Computed values

Within r²SCAN + spin-orbit coupling, Hf6CrRu5 (Immm) is found to have a magneto-crystalline anisotropy energy density K_MCA of 0.50 MJ/m³, a magnetocrystalline energy of 0.63 meV per magnetic atom and a magnetic polarization J (spin only) of 0.09 T.
Within r2SCAN, Sr2AuAl7 (No. 115) is found to have an unscreened Drude ħω_p of 4.14 eV, a minimum unscreened plasma energy over polarizations of 1.74 eV, a first (lowest) plasmon energy of 12.90 eV, a fraction of incident sunlight absorbed by an opaque specimen of 39 %, a T_lum (film thickness 10 nm) of 15 % and a spectral width of the hyperbolic regime of 0.00 eV.
Within r²SCAN+rVV10, Th2Sn5N2 (I4/mmm) is found to have a largest principal value of the plasma frequency tensor of 5.41 eV and a range of the plasma energy ħω_p over all directions (highest minus lowest) of 3.86 eV.
Within r2SCAN, Pd5Cu2Au5 (C2/m) is found to have a DOS at the Fermi level of 0.41 per eV per atom.
Within r2SCAN, Ca4ZnAl (No. 123) is found to have a slope of ln(magnetic moment) vs. ln(volume) of -7.67 and a bulk modulus (K) of 26.0 GPa.
Within r²SCAN+rVV10, C5H5BO4 (No. 14) is found to have an average Bader charge of C of 0.25 e, an average Bader charge of H of 0.34 e, an average Bader charge of B of 2.32 e and an average Bader charge of O of -1.31 e.
Within r2SCAN, BaPtUO6 (No. 163) is found to have a calculated smallest direct band-gap energy E_g,dir of 1.38 eV and a calculated band gap in the presence of spin-orbit coupling of 1.24 eV.
Within r²SCAN+rVV10, a-Ge31Sb37Se5Te27 (remark: a learned potential made the glass) is found to have a c_v (harmonic, 500 K) of 0.233 J/(g K) and a c_v (harmonic, 600 K) of 0.233 J/(g K).
Within r²SCAN + spin-orbit coupling, Ca4Bi2Te (No. 122) (remark: The undoped crystal's own electrons and holes change the coefficient by 10 μV/K or more up to 10¹⁸ per cm³ at 900 K, and the second set's often at heavier doping and lower temperature too. Those values hang on the gap, and on giving electrons and holes the same relaxation time. r2SCAN usually makes a gap too narrow. HSE06 gives these bands a gap of 1.19 eV) is found to have a S (undoped, τ ∝ 1/DOS, 600 K) of 770 μV/K and a S (undoped, τ ∝ 1/DOS, 900 K) of 503 μV/K.
Within BEEF-vdW, ScAuTe2 (No. 166) is found to have a bulk modulus B_0 of 37 GPa.
La3Cu2Si4 (C2/m) was studied in r2SCAN, where its L* (CIELAB colour) equals 76, its CIELAB red-green coordinate a* equals -1, its CIE 1976 b* coordinate equals 2 and its colour coordinate C* (CIELAB) equals 2.
Sr2Au4SnSb3 (No. 115) was studied in r²SCAN+rVV10, where its average Bader volume of Sr equals 20.4 Å3, its average Bader volume of Au equals 26.7 Å3, its average Bader volume of Sn equals 24.8 Å3 and its average Bader volume of Sb equals 26.6 Å3.
ZrGe2O6 (No. 162) was studied in PBEsol, where its bulk modulus B_0 equals 225 GPa.
Within r²SCAN shifted to the HSE06 gap, PbCuScSe3 (No. 63) is found to have a calculated E_onset − E_g of 0.43 eV, a direct absorption onset at α = 10 μm⁻¹ of 2.54 eV, an absorption coefficient at 589 nm from direct transitions of 1.8 per μm and an ideal PCE at 0.5 μm absorber thickness (direct transitions only) of 17.2 %.
Within r²SCAN+rVV10, a-In0.83Sn0.17O1.585 (remark: a learned potential made the glass) is found to have an average In Born effective charge Z* of 3.29 e, an average O Born effective charge Z* of -2.16 e and an average Sn Born effective charge Z* of 4.06 e.
Within r2SCAN, Sc4Sn3 (I-43d) (remark: metallic, and in good metals electrons carry most of the heat) is found to have a ratio of bulk to shear moduli (K/G) of 1.73, a v_l of 4.96 km/s, a shear sound velocity of 2.83 km/s, a Debye velocity of 3.15 km/s, a Debye characteristic temperature of 325 K and a minimum lattice contribution to the thermal conductivity of 0.71 W/mK.
Within PBEsol, KRbCrH5 (No. 47) (remark: not the ground state) is found to have an average volume per atom of 16.5 Å^3/atom.
KNaPb2Cl6 (R3) was studied in r²SCAN+rVV10, where its ratio of bulk to shear moduli (K/G) equals 4.39, its v_l equals 2.86 km/s, its shear sound velocity equals 1.19 km/s, its Debye velocity equals 1.35 km/s, its Debye characteristic temperature equals 129 K and its minimum lattice contribution to the thermal conductivity equals 0.30 W/mK.
Within HSE06, FeSO4·2H2O (Pccn) is found to have a calculated smallest direct band-gap energy E_g,dir of 4.27 eV.
AgZnIn (P4/nmm) was studied in r2SCAN (remark: elastically unstable), where its C11 equals 76.2 GPa, its C12 equals 78.8 GPa, its C13 equals 61.7 GPa, its C33 equals 88.4 GPa, its C44 equals 47.3 GPa and its C66 equals 47.3 GPa.
Within optB86b-vdW, aluminum trihydride (AlH3) (No. 167) is found to have a formation enthalpy of -0.06 eV atom⁻¹. Experiment gives it a formation enthalpy of -12 kJ/mol (298 K, calorimetry).
Sc5HfPt6 (No. 71) was studied in r2SCAN, where its unscreened Drude ħω_p equals 6.34 eV, its minimum unscreened plasma energy over polarizations equals 5.91 eV, its first (lowest) plasmon energy equals 2.60 eV, its width of the transparency window above the plasmon equals 0.00 eV, its −ε_1/ε_2 at 633 nm equals 0.85 and its fraction of incident sunlight absorbed by an opaque specimen equals 36 %.
OsSeS (No. 14) was studied in r2SCAN, where its energy above the ground-state hull equals 31 meV/atom, its cohesive energy E_c equals 4.89 eV atom⁻¹, its mass per unit volume equals 9.79 g/cc and its spin-orbit-corrected formation energy per atom equals -0.342 eV atom⁻¹.
Within r2SCAN, PbZrSe3 (No. 221) is found to have a formation enthalpy of -0.88 eV atom⁻¹.
Within r2SCAN, Ba2InGe3 (Cm) is found to have a C11 of 70.4 GPa, a C12 of 40.0 GPa, a C13 of 13.4 GPa, a C22 of 82.1 GPa, a C23 of 12.4 GPa and a C33 of 107 GPa.
Within PBEsol, FeCoB2 (No. 38) (+3% biaxial strain in the (100) plane, other dimensions held) (remark: doubtful: a reported test of magnetic order or of stability may not show what is said of it) is found to have a net spin moment of 0.23 μB/atom.
Within r2SCAN, CoAu2Zn5 (No. 139) is found to have an absolute local spin moment on Co including SOC of 1.68 μ_B.
Within HSE06, a random alloy of Sc1.958Al0.042O3 (Ia-3) is found to have a calculated band gap in the presence of spin-orbit coupling of 5.69 eV and a calculated band gap bowing parameter of 1.54 eV.
KPu2F8 (No. 12) was studied in r2SCAN, where its C44 equals 10.5 GPa, its C55 equals 28.6 GPa, its C66 equals 11.2 GPa, its C15 equals -3.2 GPa, its C25 equals -11.0 GPa and its C35 equals -22.9 GPa.
FrPt(SO4)2 (P-1) was studied in HSE06, where its calculated energy gap equals 1.74 eV.
Within HSE06, ZrTiInN (P-3m1) is found to have a calculated energy gap of 0.00 eV.
Within HSE06 + spin-orbit coupling, free holes in LHO (La2Hf2O7) (No. 36) (remark: The holes are so heavy that they may hop rather than move in bands, which the calculation assumes) is found to have a S at carrier concentration 1e+18 cm⁻³ and T = 600 K of 799 μV/K, a S at carrier concentration 1e+19 cm⁻³ and T = 600 K of 600 μV/K, a S at carrier concentration 1e+20 cm⁻³ and T = 600 K of 403 μV/K and a S at carrier concentration 1e+21 cm⁻³ and T = 600 K of 210 μV/K.